Experimental results

UPt3 | measured | Sommerfeld coefficient 460 mJ/(mol K²)
MgB2 | measured | Sommerfeld coefficient 2.601 mJ/(mol K²)
Fe (α) | measured | Sommerfeld coefficient 5.02 mJ/(mol K²)
Cs | measured | Sommerfeld coefficient 3.22 mJ/(mol K²)
Pd2Si | measured | Sommerfeld coefficient 1.659 mJ/(mol K²)
CoS2 | measured | Sommerfeld coefficient 21 mJ/(mol K²)
V2Zr (rhombohedral, low-temperature phase, separated from mixed-phase samples) | measured | Sommerfeld coefficient 48.3 mJ/(mol K²)
EuRu4Sb12 (filled skutterudite) | measured | Sommerfeld coefficient 72.9 mJ/(mol K²)
YbCo2Zn20 (super-heavy fermion, ambient pressure) | measured | Sommerfeld coefficient 7999 mJ/(mol K²)
CeB6 (Pm-3m, CaB6 type) | measured | Sommerfeld coefficient 249.9 mJ/(mol K²)
Cu (low temperature) | measured | Sommerfeld coefficient 0.7 mJ/(mol K²)
NbC0.86 | measured | Sommerfeld coefficient 2.21 mJ/(mol K²)
CeCu2Si2 (heavy-fermion, low temperature) | measured | Sommerfeld coefficient 1000 mJ/(mol K²)
Zr | measured | Sommerfeld coefficient 2.91 mJ/(mol K²)
YbAs (Fm-3m, NaCl type, fit below 150 mK in antiferromagnetic state, zero field) | measured | Sommerfeld coefficient 290 mJ/(mol K²)
BaFe4As12 (Im-3, filled skutterudite) | measured | Sommerfeld coefficient 62 mJ/(mol K²)
Nb0.765Sn0.235 | measured | Sommerfeld coefficient 12.3 mJ/(mol K²)
TiB2 (traces of a second phase) | measured | Sommerfeld coefficient 1.401 mJ/(mol K²)
U0.85La0.15Al2 (zero field, at 0 K) | measured | Sommerfeld coefficient 238.2 mJ/(mol K²)
Rb | measured | Sommerfeld coefficient 2.4 mJ/(mol K²)
Nb | measured | Sommerfeld coefficient 7.53 mJ/(mol K²)
BiPd (monoclinic) | measured | Sommerfeld coefficient 4.54 mJ/(mol K²)
CoSi | measured | Sommerfeld coefficient 1.3 mJ/(mol K²)
Ti0.595Nb0.345Mn0.060 (Im-3m, bcc, beta-annealed and quenched) | measured | Sommerfeld coefficient 6.32 mJ/(mol K²)